Simulation summary

At the r2SCAN+D3(BJ) level, TaSeS in P-3m1 shows a unit cell volume of 249.0 Å³, a number of atoms in the cell of 12 and a volume per atom of 20.75 Å³.